Simulation summary

Cs2MnSe3 (Cmcm) by r²SCAN + spin-orbit coupling → orbital moments (spins along c, Mn) 0.052 μB
tetragonal Sc2CoRh (P4/mmm) by r²SCAN + spin-orbit coupling → orbital moments (spins along c, Co) 0.038 μB, orbital moments (spins along c, Rh) -0.002 μB, orbital moments (spins along a, Sc) -0.004 μB, orbital moments (spins along a, Co) 0.039 μB